DFT results

* zinc blende silicon carbide, phosphorus–vacancy complex (P_Si–Va_Si): HSE06 (remark: P_Si–v_Si(+1) can rearrange into a lower defect; P_Si–v_Si can rearrange into a lower defect; shallow levels aren't counted) q_max (most positive stable charge) 1 e
* monoclinic zirconium dioxide, chlorine–germanium complex (Cl_O–Ge_Zr): HSE06 (remark: Cl_O–Ge_Zr(+5) may not be converged; the host may rearrange around Cl_O–Ge_Zr(+5); shallow levels aren't counted) q_max (most positive stable charge) 5 e
* α-gallium(III) nitride, carbon–nitrogen complex (C_Ga–N_i): HSE06 (remark: shallow levels aren't counted) q_max (most positive stable charge) 3 e, lowest stable charge state 0 e
* diamond cubic silicon (Fd-3m), gallium–platinum complex (Ga_Si–Pt_Si): HSE06 (remark: shallow levels aren't counted) q_max (most positive stable charge) 1 e, lowest stable charge state -1 e
* IGZO (InGaZnO4) (P2/m), lithium–tin complex (Li_Zn–Sn_In), ordered alloy: HSE06 (remark: shallow levels aren't counted) q_max (most positive stable charge) 2 e, lowest stable charge state 0 e
* hafnium orthosilicate (HfSiO4) (I4_1/amd), phosphorus-on-silicon substitution (P_Si): HSE06 (remark: shallow levels aren't counted) q_max (most positive stable charge) 1 e
* cubic indium(III) oxide, carbon–zinc complex (C_O–Zn_In): HSE06 (remark: C_O–Zn_In(+5) may not be converged; shallow levels aren't counted) q_max (most positive stable charge) 5 e